{"compound": "ordered Mg0.6Zn0.4O", "space_group": "I4/mmm, #139", "method": "r2SCAN", "Fröhlich coupling α of the electrons": 1.48, "binding of the electrons' large polaron [meV]": 116.5, "electronic permittivity behind the polarons": 3.68, "static permittivity behind the polarons": 14.1}